Simulation summary

Formula & Symmetry & System & observed & Theory & Remark & Result \\
\hline
In3AsS6 & P21/m & - & - & r²SCAN+rVV10 & - & V/N 22 Å^3/atom \\
C$_{12}$H$_{16}$Br$_{2}$O$_{2}$ & P-1 & - & - & r²SCAN+rVV10 shifted to the HSE06 gap & - & RI at 589 nm (vibration direction 36° from a) 1.58; principal refractive index at 589 nm (47° from b) 1.81; principal refractive index at 589 nm (axis inclined 30° to c) 1.90 \\
GaCd$_{3}$AgS$_{5}$ & P1 & - & - & G₀W₀@r²SCAN & - & calculated E$_{g}$ (G0W0) 2.30 eV \\
zircon-type yttrium vanadate & - & (100) in-plane biaxial strain of +2% & - & GGA-PBEsol & - & conduction-band effective mass 1.13 mₑ \\
Pt$_{2}$ZrS$_{2}$Se$_{4}$ & Cm & - & - & optB88-vdW & - & conduction-band effective mass 0.39 mₑ \\
SnGe$_{4}$S$_{3}$Te$_{2}$ & R3m & (0001) in-plane biaxial strain of +1.6% & - & DFT-LDA & - & V/N 23 Å^3/atom \\
SnIr$_{6}$Ge & I-42m & - & - & r²SCAN & - & mean density of states in a window of roughly ±0.4 eV centred on E$_{F}$ 0.638 states/eV per atom \\
BeGeAsP(1 1 0) slab & I2$_{1}$2$_{1}$2$_{1}$ & terminated by As over BeGe, from the bulk band edges & - & r²SCAN & - & VBM depth below vacuum 5.3 eV \\
SrNiSi & P4/nmm & - & - & HSE & - & V/N 24 Å^3/atom \\
TaRu2Pt & P4/mmm & - & - & r²SCAN & - & ΔH$_{f}$ -0.5 eV per atom \\
AgCo$_{2}$Ti$_{3}$ & P4/mmm & - & - & r²SCAN & - & total magnetic moment per atom 0.5 μB/atom \\
In$_{5}$YSr$_{4}$ & P4/mmm & - & - & r²SCAN & - & 4d orbital population per Y atom (occupied states) 2.0; occupied Y 4d band center relative to the Fermi level -1.96 eV; 5s orbital population per In atom (occupied states) 1.5; occupied In 5s band center relative to the Fermi level -5.27 eV; 5p orbital population per In atom (occupied states) 2.6; occupied In 5p band center relative to the Fermi level -1.39 eV \\
AlCu$_{5}$ & Cmmm & keeping the Ni$_{5}$Al lattice & - & r²SCAN & - & lowest Γ-point phonon frequency excluding acoustic modes (imaginary reported as negative) 183.9 cm^-1 \\
BiOBr on GeBi2Te4 & - & - & - & r²SCAN+rVV10 with HSE06 band edges & this method failed a lab check: barrier for holes & barrier height for holes going from the bottom layer to the top layer 2.58 eV \\
SnCaRa & Pnma & - & - & r²SCAN & - & conduction-band effective mass 0.30 mₑ \\
Pd2Ag2Au7 & Immm & - & - & r²SCAN & - & D(E$_{F}$) with spin-orbit interaction 0.32 per eV per atom \\
Zn2TiO4 & P4322 & - & Zn2TiO4 (spinel, Fd-3m): density 5.33 g/cm³ (X-ray density) & r²SCAN+rVV10 & - & ρ 5.39 g/cc; ΔE vs. competing phases 7 meV/atom; cohesion energy 5.22 eV per atom \\
Y2Ti4O11 & R-3c & - & - & r²SCAN & - & calculated E$_{g}$^dir 2.40 eV \\
Sm(HSeO3)(SeO3)·2H2O & P212121 & - & - & r²SCAN+rVV10 & - & m*$_{e}$ (∥ layers) 2.5 mₑ; electron DOS mass m$_{de}$ 7.1 mₑ; effective density of states for electrons at room temperature 4.8e+20 cm⁻³; energy of the next conduction band above the lowest one 0.00 eV; effective mass (holes) 9.7 mₑ; in-plane hole effective mass 7.8 mₑ \\
BaNaAs$_{2}$ & Pnma & - & - & r²SCAN+rVV10 & - & magnitude of the Ba quadrupole coupling constant 37.1 MHz; highest Ba NQR frequency 20.4 MHz \\
VNbAu$_{2}$S$_{4}$ & P-6m2 & - & - & r²SCAN+SOC & - & local orbital moment on V for spin quantisation along the c axis -0.005 μB; V orbital magnetic moment (spin quantization axis along a) -0.013 μB \\
TiSrBaS$_{4}$ & P2$_{1}$/m & vacancy on the S sublattice, Wyckoff position 2e at (0.92, 0.25, 0.64) & - & r²SCAN+rVV10 with HSE06 band edges & further charges may be stable & (2+/+) CTL above the VBM 2.29 eV; (2+/+) CTL below the CBM 0.84 eV; (+/0) CTL above the VBM 3.10 eV; (+/0) CTL below the CBM 0.03 eV \\
In$_{3}$Hf$_{4}$Sc$_{2}$N$_{3}$ & C2/c & - & - & r²SCAN & - & V$_{zz}$(Sc) 1.72 ×10²¹ V/m²; Sc quadrupolar asymmetry parameter η$_{Q}$ 0.23; magnitude of the Sc quadrupole coupling constant 9.14 MHz; highest Sc NQR frequency 1.95 MHz \\
SnHgLi$_{2}$Se$_{4}$ & I-42m & - & - & r²SCAN+rVV10 & - & 5d orbital population per Hg atom (occupied states) 10; normalized first moment of the occupied Hg 5d projected density of states about the VBM -6.01 eV; 5s orbital population per Sn atom (occupied states) 1.2; normalized first moment of the occupied Sn 5s projected density of states about the VBM -7.67 eV; 5p orbital population per Sn atom (occupied states) 2.0; 4p orbital population per Se atom (occupied states) 4.9 \\